First-principles data

Ba2MgP2 (space group #36) | PET-MAD-S 1.6+D3(BJ) (machine-learned potential) | atomic volume 30.0 Å^3/atom
stannite-type silver zinc tin sulfide | AFQMC on the volume (with the RPA's size correction) | bulk modulus from auxiliary-field quantum Monte Carlo 60.2 GPa | AFQMC atomic volume 22.75 Å^3/atom | AFQMC volume correction -0.7 %
Ra2AgScO4 (space group P4/mmm) | DFT-r2SCAN | hole effective mass m_h* in the (001) plane 1.3 m_0 | m*_h,∥c 1.4 m_0
Co15AgSn4 (space group #123) | DFT-PBEsol (remark: without LO-TO splitting) | highest optical phonon frequency at Γ 258 cm^-1
Tl3CaMn2Cl9 (space group #164) | DFT-HSE06 | calculated band-gap energy 4.77 eV
SrThS3 (space group #62) | r2SCAN+rVV10 | Th 6d PDOS per atom integrated over occupied states 2.3 | Th 5f PDOS per atom integrated over occupied states 0.6 | band center ε_5f − E_VBM of occupied Th states -1.41 eV | S 3p PDOS per atom integrated over occupied states 4.8 | band center ε_3p − E_VBM of occupied S states -1.74 eV
AgPt2S4 (space group #10) | r2SCAN + SOC (remark: The undoped crystal's own electrons and holes change the coefficient by 10 μV/K or more up to 10¹⁸ per cm³ at 600 K and up to 10¹⁹ at 900 K, and the second set's often at heavier doping and lower temperature too. Those values, of which some even have their sign reversed, hang on the gap, and on giving electrons and holes the same relaxation time. r2SCAN usually makes a gap too narrow. HSE06 gives these bands a gap of 1.12 eV) | intrinsic conductivity normalised by the scattering time τ along the axis of highest σ at room temperature 0.00018 ×10¹⁸ per Ω m s | intrinsic conductivity normalised by the scattering time τ along the axis of highest σ at 600 K 0.055 ×10¹⁸ per Ω m s | intrinsic conductivity normalised by the scattering time τ along the axis of highest σ at 900 K 0.49 ×10¹⁸ per Ω m s | second-largest eigenvalue of the σ/τ tensor at zero doping and 300 K 0.00017 ×10¹⁸ per Ω m s | second-largest eigenvalue of the σ/τ tensor at zero doping and 600 K 0.050 ×10¹⁸ per Ω m s | second-largest eigenvalue of the σ/τ tensor at zero doping and 900 K 0.45 ×10¹⁸ per Ω m s
NiRuSbO6 (space group #163) | DFT-r2SCAN | T_N 40 K | mean-field estimate of the ordering temperature 117 K | T_CW -330 K
gamma'-molybdenum monocarbide (space group #194) | revPBE | G (polycrystalline average) 136 GPa | isotropic Young's modulus 357 GPa | isotropic Poisson's ratio 0.317 | single-crystal elastic constant C11 502 GPa | single-crystal elastic constant C12 152 GPa | single-crystal elastic constant C13 298 GPa; vs experiment: MoC (phase not stated): Poisson's ratio = 0.2038 (298 K, sample density 7.60 g/cm3, not fully dense)
MgSc2Ta3N6 (space group #12) | DFT-r2SCAN | heat of formation -1.59 eV atom⁻¹
Tl5ScS4 (space group #12) | r2SCAN+rVV10 | mean net atomic charge of Tl from Bader analysis 0.51 e | mean net atomic charge of Sc from Bader analysis 1.88 e | mean net atomic charge of S from Bader analysis -1.11 e
Ca3Te2 (space group R-3m) | r2SCAN+rVV10 | Im ε_inter at ħω = 0.5 eV 11 | Im ε_inter at ħω = 0.75 eV 4.4 | Im ε_inter at ħω = 1 eV 2.5 | Im ε_inter at ħω = 1.25 eV 2.0 | Im ε_inter at ħω = 1.5 eV 1.8 | Im ε_inter at ħω = 2 eV 3.9